Computed values

BiZn2Pd9 [#123] by r²SCAN -> states at the Fermi level 0.80 per eV per atom
ordered RbSr0.5Ca0.5P [#115] by GGA-PBEsol -> mean electron mass 0.26 m_e
C11H11ClO3 [#4] by r²SCAN+rVV10 -> electron density of states mass 5.7 m_e, effective density of conduction states at 300 K 3.4e+20 per cm³, distance to the next conduction band 0.14 eV, hole mass 19 m_e, hole density of states mass 9.7 m_e, effective density of valence states at 300 K 7.6e+20 per cm³
MgB9N [#166], holes in the valence band by HSE06+SOC -> Seebeck coefficient at 900 K (doping 1e+18 per cm³) 712 μV/K, Seebeck coefficient at 900 K (doping 1e+19 per cm³) 514 μV/K, Seebeck coefficient at 900 K (doping 1e+20 per cm³) 319 μV/K, Seebeck coefficient at 900 K (doping 1e+21 per cm³) 140 μV/K
VMnSe4 [#12] by r²SCAN+rVV10 -> exfoliation energy 23.0 meV/Å², exfoliation energy 82 meV/atom, layer states at Fermi level 0.23 per eV per atom, layer work function 5.57 eV, layer net moment 4.18 μB per formula unit
GaRuZrSc [#99], neutral interstitial O atom, 32 atoms per supercell by optPBE-vdW -> density of states within about 0.4 eV of the Fermi level 0.436 states/eV per atom
Pt8Co [#139], +1.5% biaxial strain parallel to (001) by HSE03 -> calculated band gap 0.00 eV
YGd7O12 [#24], Gd_Y–Y_Gd double antisite, charge: 0 by r²SCAN -> energy to exchange two nearby atoms -0.03 eV
perovskite FeCeO3 by r²SCAN+U -> energy of formation -2.83 eV/atom
Au3PtMg4 [#123] by r²SCAN -> shear modulus 31.1 GPa, Young's modulus 84.6 GPa, Poisson ratio 0.36, density 10.8 g/cm³, hydrostatic bulk modulus 101 GPa, universal anisotropy index 5.1
Rh4La3As4 [#71] by r²SCAN -> permittivity at 633 nm (ε1) 6.0, permittivity at 633 nm (ε2) 19
WTl2O4 [#164], holes in the valence band by HSE06+SOC -> highest power factor over relaxation time (300 K) 17 ×10¹⁰ W/(m K² s), highest power factor over relaxation time (600 K) 24 ×10¹⁰ W/(m K² s), highest power factor over relaxation time (900 K) 24 ×10¹⁰ W/(m K² s)
C14H26PdO6 [#2] by r²SCAN+rVV10 -> energy of formation -0.37 eV/atom
CdSr4S5 [#139] by GGA-PBEsol -> elastic constant C13 23.85 GPa, elastic constant C33 122.4 GPa, elastic constant C44 24.43 GPa, Poisson's ratio (Hill average) 0.252, longitudinal speed of sound in a polycrystal 4.932 km/s, transverse speed of sound in a polycrystal 2.839 km/s
KSb [#14] by r²SCAN+rVV10 -> hole mass (along b) 0.98 m_e, hole mass (at 16° from [10−1]) 3.1 m_e, hole mass (at 21° from [101]) 8.2 m_e
melt-quenched amorphous Mg21.7Al17.4Si4.3O56.5 by r²SCAN+rVV10 (remark: a learned potential made the glass) -> harmonic heat capacity (100 K) 0.263 J/(g K), harmonic heat capacity (150 K) 0.451 J/(g K), harmonic heat capacity (200 K) 0.609 J/(g K), harmonic heat capacity (250 K) 0.735 J/(g K), harmonic heat capacity (300 K) 0.832 J/(g K), harmonic heat capacity (400 K) 0.964 J/(g K)